First-principles data

With BEEF-vdW, on RPBE's structures, we obtain for the (10-12) surface of Zr2TiC3 (space group P-3m1) an energy of adsorption Ead of hydrogen at the BEEF-vdW level of -0.61 eV.
Calculations on the (0001) surface of CaNi4O8 (space group R-3m) with BEEF-vdW, on RPBE's structures yield an energy of adsorption Ead of hydrogen at the BEEF-vdW level of -0.88 eV.